Q: What does r2SCAN+rVV10 give for SnMoO3 (P21/c)?
A: The density is 5.40 g/cm³, the energy above competing phases is 90 meV/atom and the cohesive energy is 5.39 eV/atom.

Task: estimate the r2SCAN result for LaCu₂Sn₂ (#12).
Answer: interband ε2 (0.5 eV) 22, interband ε2 (0.75 eV) 20, interband ε2 (1 eV) 22, interband ε2 (1.25 eV) 22, interband ε2 (1.5 eV) 20 and interband ε2 (2 eV) 21

Q: What does r2SCAN+rVV10 give for BaIn₂P₂ (#194)?
A: The bulk over shear modulus is 1.59, the longitudinal sound speed is 4.46 km/s, the transverse sound speed is 2.61 km/s, the mean sound speed is 2.89 km/s, the Debye temperature is 284 K and the minimum lattice thermal conductivity is 0.59 W/(m K).

Q: What does r2SCAN give for Ti4Cr2C5As (P63/mmc)?
A: The volume is 10.8 Å³/atom.

Task: estimate the r2SCAN with HSE06 band edges result for a Ge-site vacancy in Mg₂GeSiN₄ (#31) (growth conditions giving the lowest defect formation energy).
Answer: formation energy with Fermi level at valence band top (charge +4) 4.29 eV, formation energy with Fermi level at valence band top (charge +3) 4.61 eV, formation energy with Fermi level at valence band top (charge +2) 5.03 eV, formation energy with Fermi level at valence band top (charge +1) 6.46 eV, formation energy with Fermi level at valence band top (charge -1) 9.57 eV and formation energy with Fermi level at valence band top (charge -2) 11.96 eV

Task: estimate the r2SCAN result for Pd₃Zn₈ (#12).
Answer: states at the Fermi level 0.24 per eV per atom

Q: What does HSE06 give for a random substitutional alloy of BiSbTe₃ (#166)?
A: The calculated gap bowing is 0.12 eV.

Task: estimate the PBEsol result for the (110) facet of silver chloride (AgCl) (#136) (thickness t = 17.5 Å) (remark: doubtful: the cells may differ in a second way, such as a distortion that only some of them made, so their differences needn't come from the stated change).
Answer: surface electron affinity 4.86 eV
In experiments on AgCl (Fm-3m), the surface electron affinity is 3 eV.

Task: estimate the r2SCAN result for the (010) facet of BaCuCrTe₃ (#11) (thickness t = 10.5 Å).
Answer: largest spin moment on one atom 3.416 μB

Task: estimate the AFQMC on cohesion (against r2SCAN) result for MgScNH2 (P3m1).
Answer: correction by AFQMC to the cohesive energy -0.08 eV per atom

Task: estimate the r2SCAN+rVV10 result for Cs₂K₃TlBr₆ (#12).
Answer: hole mass (at 18° from [10−1]) 2.5 m_e, hole mass (at 23° from [101]) 4.4 m_e and hole mass (along b) 6.7 m_e

Q: What does r2SCAN give for glassy (HfO₂)₀.₆₇₅(Ta₂O₅)₀.₂₀₅(BaO)₀.₁₂ (remark: a learned potential made the glass)?
A: The static dielectric constant is 18.221.